1. Zr5AgSb3 (space group P6_3/mcm): r2SCAN meta-GGA rms displacement at 298 K (Zr, c) 0.074 Å, rms displacement at 298 K (Zr, perpendicular to c) 0.073 Å, rms displacement at 298 K (Ag, c) 0.082 Å, rms displacement at 298 K (Ag, perpendicular to c) 0.085 Å, rms displacement at 298 K (Sb, c) 0.077 Å, rms displacement at 298 K (Sb, perpendicular to c) 0.071 Å